First-principles data

crystal & space group & functional & result \\
\hline
LaNiAl & C2/m, no. 12 & DFT-r2SCAN & conventional cell volume (Z = 4) 250.5 Å³; volume per atom 20.88 Å³ \\
NbPd$_3$Pt$_5$ & Imm2, no. 44 & DFT-r2SCAN & conventional cell volume 275.3 Å³; number of atoms in the cell 18 \\
TiAg$_3$ & P4/nmm, no. 129 & PET-MAD-S 1.6 (machine-learned potential) & conventional cell volume 138.2 Å³; number of atoms in the cell 8; volume per atom 17.27 Å³ \\
L12 TaCo3 & Pm-3m & DFT-PBEsol & conventional cell volume 46.17 Å³; number of formula units Z 1 \\